First-principles data

We ran r²SCAN+rVV10 on Ba2AuSe in No. 63 and found that its interband contribution to ε2 at 3 eV is 5.1 and its interband contribution to ε2 at 5 eV is 5.0.

We ran r²SCAN on Co2PdGa3 in No. 123 and found that its interband contribution to ε2 at 3 eV is 11 and its interband contribution to ε2 at 5 eV is 10.

We ran r²SCAN on Zr6PdSb2 in P-62m and found that its interband contribution to ε2 at 3 eV is 12 and its interband contribution to ε2 at 5 eV is 9.6.

When V5W4Fe in No. 123 is calculated with r²SCAN, the interband contribution to ε2 at 3 eV is 21 and the interband contribution to ε2 at 5 eV is 19.